Simulation summary

Crystal  Space group  Functional  Magnitude of the Fe spin magnetic moment with spin-orbit coupling [Bohr magnetons]
Cd2FeSbO6  R3  r²SCAN+U  3.98